Computed values

SrMgO4 [C2], +1.5% biaxial strain in the (100) plane | r2SCAN | m_e*: 1.46 m0
Pd(BF4)F [C2/c] | r²SCAN+rVV10 | m_e*: 11.00 m0
Li5AmO6 [C2/m] | r2SCAN | m_e*: 3.20 m0
CsCaMnCl6 [C2] | r²SCAN+U+rVV10 | m_e*: 11.00 m0
CsAgFeF6 [Pnma] | r²SCAN+U | m_e*: 27.00 m0
Mg4SSe2Te [Ama2] | r2SCAN | m_e*: 0.25 m0
GaAl2As3 [Cc] | r2SCAN | m_e*: 0.36 m0
SrGa4O7 [Pmn21] | r2SCAN | m_e*: 0.36 m0